With an independent-particle absorption spectrum with spin-orbit coupling (PBE, with HSE06's shift), we obtain for Ba2BiTaO6 in R-3, No. 148 (gap: HSE06, wavelength: 589, thickness: 500) a SOC-corrected Abbe value of 14.1.